Calculated properties

## trigonal Ta3SI6Br (P3m1, no. 156)
r²SCAN+rVV10 results
total spin moment per formula unit: 0.00 μB

## tetragonal V5MnNi2 intermetallic (P-4m2, no. 115)
r2SCAN results
total spin moment per formula unit: 0.00 μB

## monoclinic iron rhodium selenide (Fe2RhSe4) (C2/m, no. 12)
r²SCAN+rVV10 results
total spin moment per formula unit: 0.00 μB

## rhombohedral sodium mercury tin fluoride (Na2HgSn2F12) (R-3, no. 148)
r²SCAN+rVV10 results
total spin moment per formula unit: 0.00 μB

## tetragonal HgTl2SiSe4 (I-42m, no. 121)
r²SCAN+rVV10 results
total spin moment per formula unit: 0.00 μB

## Ag2HgSiTeSe3 (Cm)
r²SCAN+rVV10 results
total spin moment per formula unit: 0.00 μB

## 2H-InCuO2 (P63/mmc, no. 194)
r2SCAN results
total spin moment per formula unit: 0.00 μB

## cubic ScMgCu4 intermetallic (F-43m, no. 216)
r2SCAN results
total spin moment per formula unit: 0.00 μB

## K3YPu2Se6 (C2/m)
r²SCAN+rVV10 results
total spin moment per formula unit: 0.00 μB

## tetragonal nickel lead antimonide (Ni8Pb2Sb) (P4/mmm, no. 123)
PBE results
total spin moment per formula unit: 0.00 μB

## tetragonal PrAgAl3 intermetallic (I4mm, no. 107)
r2SCAN results
remark: doubtful: the cell isn't fully relaxed; other calculations of this phase find no net moment
total spin moment per formula unit: 2.45 μB

## monoclinic GaPt2Ir2K2As3 (C2, no. 5)
r2SCAN results
total spin moment per formula unit: 0.00 μB

## MnPtGe (P-62m)
r2SCAN results
remark: the magnetic order is undecided
total spin moment per formula unit: 0.00 μB

## monoclinic Cr10Ba12B2O31 (C2, no. 5)
r²SCAN+U results
total spin moment per formula unit: 0.00 μB

## tetragonal magnesium hafnium nitride (MgHfN2) (I41/amd, no. 141)
r2SCAN results
total spin moment per formula unit: 0.00 μB

## rhombohedral calcium yttrium telluride (Ca2Y2Te5) (R-3m, no. 166)
r²SCAN+rVV10 results
total spin moment per formula unit: 0.00 μB

## orthorhombic chromium molybdenum oxide (Cr2Mo3O12) (Pbcn, no. 60)
r2SCAN results
total spin moment per formula unit: 0.00 μB

## MnRuAl (P4mm)
r2SCAN results
total spin moment per formula unit: 0.07 μB

## tetragonal Fe5InAl4 intermetallic (P4/mmm, no. 123)
LDA results
remark: another spin order may be lower
total spin moment per formula unit: 4.90 μB

## triclinic FeCuBr2I2 (P1, no. 1)
r²SCAN+rVV10 results
total spin moment per formula unit: 0.00 μB

## A15 GaCr3
rev-vdW-DF2 results
total spin moment per formula unit: 0.00 μB

## UZr3C4 (I4132)
r2SCAN results
remark: the magnetic order is undecided
total spin moment per formula unit: 0.20 μB

## tetragonal strontium iron phosphide (SrFe2P2) (I4/mmm, no. 139)
r2SCAN results
total spin moment per formula unit: 0.00 μB

## KIn2PuI6 (R3)
r²SCAN+U results
total spin moment per formula unit: 5.0 μB

## hexagonal CaSO3 (P63, no. 173)
r2SCAN results
total spin moment per formula unit: 0.00 μB

## monoclinic lanthanum zinc titanium oxide (La2ZnTiO6) (P21/c, no. 14)
PBEsol results
total spin moment per formula unit: 0.00 μB

## monoclinic mercury thallium sulfide (Hg3Tl3S) (P21/m, no. 11)
r2SCAN results
total spin moment per formula unit: 0.00 μB

## hexagonal Hg3BiSe4Br (P63mc, no. 186)
r²SCAN+rVV10 results
total spin moment per formula unit: 0.00 μB

## monoclinic manganese vanadium bismuth bromide (MnVBi2Br2) (Pm, no. 6)
MS2 results
remark: not the ground state
total spin moment per formula unit: 7.09 μB

## rhombohedral Mo2Sc2MgBa5O15 (R-3m, no. 166)
HSE06 results
total spin moment per formula unit: 0.00 μB

## rhombohedral lead lutetium tantalum oxide (Pb2LuTaO6) (R3, no. 146)
HSE06 results
total spin moment per formula unit: 0.00 μB

## cubic RhBi2 intermetallic (Fm-3m, no. 225)
PBE results
total spin moment per formula unit: 0.00 μB